First-principles data

## Sc₃GeN (Cmcm)
r2SCAN meta-GGA results
phonon energy below which half of the resistivity at 77 K lies: 13 meV